Te3SeO8 [P-1], substitutional S impurity at the O site, site 2i at 0.32 0.36 0.07 by r2SCAN+rVV10 with HSE06 band edges (remark: further charges may be stable) → unpaired electrons (charge +4) 0.00, unpaired electrons (charge +3) 1, unpaired electrons (charge 0) 0.00, unpaired electrons (charge -2) 0.00, unpaired electrons (charge -4) 0.00